Computed values

rutile CoF₂ by PBEsol → volume of the unit cell (6 atoms) 68.25 Å³, volume per atom 11.37 Å³
GaBNSb (P3m1) by rev-vdW-DF2 → unit cell volume 65.98 Å³, number of formula units Z 1, volume per atom 16.50 Å³
V17Au3Sn6 (P31m) by PBE → unit cell volume 414.4 Å³, number of atoms in the cell 26, volume per atom 15.94 Å³
monoclinic KClO₃ by revPBE+D3 → volume of the unit cell (10 atoms) 181.1 Å³, volume per atom 18.11 Å³
In₂B₃N₅ (I4̄m2) by r2SCAN → unit cell volume 181.9 Å³, number of formula units Z 2
NbTi₈ (I4/mmm) by PBEsol → conventional cell volume 302.1 Å³, number of formula units Z 2
AlGa₃InSb₅ (Cm) by r2SCAN → unit cell volume 603.2 Å³, number of formula units Z 2, volume per atom 30.16 Å³
Cd5Se4Te (R3m) by PET-OMAD-S (machine-learned potential) → unit cell volume (hexagonal axes, 30 atoms) 879.1 Å³, volume per atom 29.30 Å³
Pt₆Y₂B (Fm3̄m) by HSE06 → unit-cell volume (Z = 4) 584.6 Å³
cubic Mg₂Si by rSCAN → unit cell volume 252.6 Å³, number of atoms in the cell 12
K5NaSb2O8 (P2) by MACE-MPA-0+D3(BJ) (machine-learned potential) → unit cell volume 257.1 Å³, number of formula units Z 1, volume per atom 16.07 Å³
Pd2Zn3 (P4/mmm) by LDA → cell volume (10 atoms) 134.2 Å³
VInCu₂S₄ (Ama2) by r2SCAN → conventional cell volume 719.0 Å³, number of formula units Z 4
WNbO₄ (Cmmm) by PBE → cell volume (Z = 2) 139.3 Å³
Mg4ZnSb (R-3m) by PBEsol → unit cell volume (hexagonal axes, 18 atoms) 427.4 Å³, volume per atom 23.75 Å³
CoFe₄ (C2/m) by MACE-MPA-0 (machine-learned potential) → unit cell volume (10 atoms) 118.0 Å³
ZnMgSi₂P₄ (I4̄) by N12 → conventional cell volume 307.1 Å³, number of atoms in the cell 16
IrZr (Cmcm) by r2SCAN → conventional cell volume (Z = 8) 292.8 Å³
AgNiF3 (C2/m) by r²SCAN+U → cell volume V (Z = 4) 260.6 Å³, volume per atom 13.03 Å³
Zr₃HfO₈ (C222) by PBEsol → unit cell volume 338.5 Å³, number of formula units Z 2, volume per atom 14.11 Å³
In₃Ag (I4/mmm) by MACE-MPA-0 (machine-learned potential) → unit-cell volume (Z = 2) 194.8 Å³
ordered PbS₀.₅Te₀.₅ (P4/mmm) by MACE-MPA-0 (machine-learned potential) → volume of the unit cell 127.0 Å³, number of atoms in the cell 4, volume per atom 31.76 Å³
Sr2CuZnN (P4/mmm) by PBEsol → unit cell volume 105.2 Å³, number of atoms in the cell 5, volume per atom 21.04 Å³
Sn₂GaInNi₄ (Pmmm) by PET-OMat-S (machine-learned potential) → unit cell volume 121.6 Å³, number of formula units Z 1, volume per atom 15.21 Å³